DFT results

* Co1 Li1 Te2 (R3̄m): PBEsol average volume per atom 21 Å3/atom